Within r2SCAN meta-GGA, the (110) surface of PdAl2 [Fm-3m] (ending in half a plane of PdAl2 over PdAl2) is found to have a vacuum work function of 4.37 eV.